{"compound": "Mg3Rh2Ni", "space_group": "Cmmm", "method": "AM05", "volume [Å³ per atom]": 14}